* olivine AsCoLiO4: PBE+U total magnetic moment 0.00 μB per formula unit
* Ca2LaO6Ru (C2/m): DFT-r2SCAN (remark: another spin order may be lower) magnetic moment per formula unit 3.0 μB
* kagome Fe3Sn2 (R-3m): DFT-r2SCAN net magnetic moment per formula unit 7.28 μB
* Cd16MgS8Se16Zn7 (Pm): HSEsol magnetic moment 0.00 μB/formula unit
* S2Se2VW (P-6m2): rVV10 total spin moment per formula unit 0.79 μB
* ScZr3N5 (C2/m): r2SCAN+rVV10 total spin moment per formula unit 0.00 μB
* IrMo3 (Pm-3n): DFT-r2SCAN total magnetic moment per formula unit 0.00 μB
* CdS4Zn3 (I-42m): DFT-HSE06 total spin moment 0.00 μB per formula unit
* SrPt (P63/mmc): DFT-r2SCAN net moment 0.00 μB/formula unit
* Al12La5V14 (P-4m2): DFT-r2SCAN net moment 0.00 μB per formula unit
* Mn3Ni2O8 (C2/m): r2SCAN+U total spin moment 5.00 μB per formula unit
* spinel CoGa2O4: DFT (LDA) (remark: not the ground state) net moment 3.00 μB/formula unit
* Fe2Se4Zn (C2/m): DFT-PBEsol (remark: another spin order may be lower) total spin moment 1.99 μB/formula unit
* InRh6Ti5 (P2/m): DFT-r2SCAN net magnetic moment 0.00 μB per formula unit
* As4O12Si (Cmmm): DFT-r2SCAN net moment 0.00 μB/formula unit
* Fe3MoO12Sr4 (Cm): r2SCAN+U net moment per formula unit 0.00 μB
* Br2Sr (Pnma): r2SCAN+rVV10 magnetic moment 0.00 μB per formula unit
* La2SnTe3 (P4_2/nmc): r2SCAN+rVV10 magnetic moment per formula unit 0.00 μB
* F12MoTe (P2_1/m): r2SCAN+rVV10 total magnetic moment per formula unit 0.00 μB
* RbTl4Br5 (Immm): rev-vdW-DF2 total spin moment 0.00 μB per formula unit
* AsGeTe3 (R-3): DFT-HSE06 magnetic moment 0.00 μB/formula unit
* half-Heusler ScNiSb (F-43m): DFT-r2SCAN net moment 0.00 μB per formula unit
* FeMn2Ni2Pd (P3m1): DFT-PBEsol (remark: another spin order may be lower) total magnetic moment 10.93 μB/formula unit
* NaSrAu2P2 (P-3m1): DFT-PBEsol net moment per formula unit 0.00 μB